Task: estimate the r²SCAN+rVV10 result for Sc(NO3)3 (space group P21/c).
Answer: bulk modulus K 31 GPa

Q: What does r²SCAN+rVV10 give for CrBr2Cl (space group #12)?
A: The bulk modulus K is 21 GPa.

Q: What does r²SCAN give for Sr2IrCuGa4 (space group #38)?
A: The bulk modulus K is 62 GPa.

Task: estimate the r²SCAN result for beryllium oxide (space group #176).
Answer: bulk modulus K 181 GPa
In experiments on BeO (wurtzite, P63mc), the bulk modulus is 222.83 GPa (298 K, isothermal, Hill average from single-crystal constants, ultrasonic pulse).

Task: estimate the r²SCAN result for Ba2CaMg16 (space group #160).
Answer: bulk modulus K 31 GPa

Task: estimate the r²SCAN result for Ti4MoNi3 (space group #123).
Answer: bulk modulus K 167 GPa

Q: What does r²SCAN give for Ti8C4O3N (space group #166)?
A: The bulk modulus K is 251 GPa.

Task: estimate the r²SCAN+rVV10 result for BiInTe (space group #11).
Answer: bulk modulus K 25 GPa

Task: estimate the r²SCAN result for tricalcium tungstate (space group #12).
Answer: bulk modulus K 130 GPa

Q: What does r²SCAN+rVV10 give for Sr6Sb3P (space group P21/c)?
A: The bulk modulus K is 32 GPa.

Q: What does r²SCAN give for Mg3AgBi (space group P21/m)?
A: The bulk modulus K is 45 GPa.

Q: What does r²SCAN+rVV10 give for layered perovskite distrontium ruthenate?
A: The bulk modulus K is 149 GPa.